Calculated properties

When Fm-3m NaCl(100) on P42/mnm MgH2(110), fit 2 is calculated with r²SCAN+rVV10 with HSE06 band edges, the valence offset (film less substrate) is -1.39 eV and the conduction offset (film less substrate) is 0.420 eV. We ran DFT-r2SCAN on Al2NP (space group Pmc2_1, orthorhombic) (-3% biaxial strain parallel to (010), zero out-of-plane strain) and found that its energy relative to the unstrained cell is 27.96 meV/atom and its mean in-plane stress, positive in tension is -10.60 GPa. We ran HSE06 + SOC on holes in LaMg3As3 (space group P63/mmc) and found that its Seebeck coefficient at 300 K (doping 1e+18 per cm³) is 544 μV/K, its Seebeck coefficient at 300 K (doping 1e+19 per cm³) is 346 μV/K, its Seebeck coefficient at 300 K (doping 1e+20 per cm³) is 148 μV/K and its Seebeck coefficient at 300 K (doping 1e+21 per cm³) is 35 μV/K. When hafnium oxysulfate (space group Pnma, orthorhombic) is calculated with DFT-r2SCAN, the density is 4.35 g/cm³. We ran DFT-PBEsol on ScAl3N4 (space group Amm2) (+2% biaxial strain in the (010) plane) and found that its lowest optical phonon at the zone centre (negative if imaginary) is 170.7 cm⁻¹, its mean lattice thermal conductivity at 300 K is 70.48 W/(m K) and its mean lattice thermal conductivity at 300 K with a single isotope of each element is 70.53 W/(m K). When Ta2Ni3 (space group P4/nmm) is calculated with DFT-PBEsol, the volume is 13 Å³ per atom. When PbSnSSe (space group R3m, rhombohedral) is calculated with CHGNet 0.3.0 (machine-learned potential), the lowest optical phonon at the zone centre (negative if imaginary) is 16.37 cm⁻¹. When Ti5In2Al (space group I4/mmm, tetragonal) is calculated with DFT-r2SCAN, the net magnetic moment is 0.0 μB per atom. When CsNpF8 (space group P4/nmm) is calculated with r²SCAN shifted to the HSE06 gap, the refractive index at 589 nm (across c) is 1.93 and the refractive index at 589 nm (along c) is 1.92. When AlB2-type VB2 (space group P6/mmm) (at 300 K) is calculated with DFT-r2SCAN (remark: metallic, and in good metals electrons carry most of the heat; the lattice part leaves out scattering by electrons, so may be too high), the electronic thermal conductivity by Wiedemann Franz at 300 K is 91 W/(m K), the lattice thermal conductivity (a) is 110 W/(m K), the lattice thermal conductivity (b) is 110 W/(m K) and the lattice thermal conductivity (c) is 86 W/(m K). When it is measured, the thermal conductivity is 42.3 W/(m K) (AlB2 type) and the thermal conductivity is 42 W/(m K) (hexagonal). When ordered Ba0.5Ca0.5TiO3 (space group P4/mmm, tetragonal) is calculated with r²SCANh, the volume is 12 Å³ per atom. When Cd2Ge3O8 (space group C2/m, monoclinic) (uniaxial strain ∥ [100]: +1.2%) is calculated with DFT-PBEsol, the calculated band gap is 1.6 eV.